Calculated properties

| formula | space group | functional | remark | result |
|---|---|---|---|---|
| Co2Fe3 | C2/m | r2SCAN+SOC | another spin order may be lower | magnetic moment per formula unit 11.96 μB |
| Ni6Si2As | P-62m | r2SCAN | - | total magnetic moment 0.00 μB/formula unit |
| Li4Co7O16 | P21 | vdW-DF2 | another spin order may be lower | net moment m per formula unit 11.00 μ_B |
| RbAu3P6 | P2/m, No. 10 | r2SCAN | - | net moment 0.00 μB/formula unit |
| Pr2Ni2I | P6_3/mmc, No. 194 | r2SCAN | 4f moments left out; the magnetic order is undecided | total spin moment per formula unit 0.09 μB |
| SmSbTe | P4/nmm, No. 129 | r2SCAN | 4f moments left out | net moment per formula unit 0.00 μB |
| SrZrF6 | Fm-3m, No. 225 | PBE0 | - | total magnetic moment 0.00 μB/formula unit |
| Co2NiSn2S2 | C2/m, No. 12 | LDA | - | magnetic moment 0.00 μB per formula unit |
| AcW4Mo2N9 | Cmcm | r2SCAN | - | total spin moment 0.00 μB/formula unit |
| RaMgGeTe4 | I-4, No. 82 | HSE06+D3 | - | M_tot 0.00 μB per formula unit |
| defect chalcopyrite ZnIn2Te4 | - | r2SCAN | - | net magnetic moment 0.00 μB per formula unit |
| Ca2V2O7 | P-1, No. 2 | r2SCAN+rVV10 | - | total magnetic moment 0.00 μB per formula unit |
| Dy3Er3Pb2B2 | Pmmm, No. 47 | r2SCAN | 4f moments left out | magnetic moment 0.00 μB per formula unit |
| YWCo3B4 | P2_1/m, No. 11 | r2SCAN | - | total magnetic moment 0.00 μB per formula unit |
| LiAl2TaW2N6 | Cmc2_1, No. 36 | r2SCAN | - | total magnetic moment 0.00 μB per formula unit |
| DyCuP2 | I-4m2, No. 119 | PBEsol+SOC | another spin order may be lower | magnetic moment per formula unit 4.55 μB |
| Li3Ga2I6 | P-31m, No. 162 | r2SCAN+rVV10 | - | total magnetic moment 0.00 μB/formula unit |
| ZnH2C4O6 | C2 | r2SCAN | - | total spin moment 0.00 μB per formula unit |
| Cs2NaPuCl6 | I4/m, No. 87 | r2SCAN+U | - | net magnetic moment 5.0 μB per formula unit |
| LiIn2SbTe2 | I-4m2 | r2SCAN+rVV10 | - | magnetic moment 0.00 μB per formula unit |
| Ti2Zn3Sn | Pmmm, No. 47 | r2SCAN | - | magnetic moment per formula unit 0.00 μB |
| TiNiBe4 | P-6m2, No. 187 | r2SCAN | - | magnetic moment 0.00 μB/formula unit |
| CoTi5N6 | C2/m, No. 12 | r2SCAN | - | total spin moment per formula unit 0.00 μB |
| CrNi7 | Fm-3m, No. 225 | r2SCAN | - | net moment per formula unit 6.77 μB |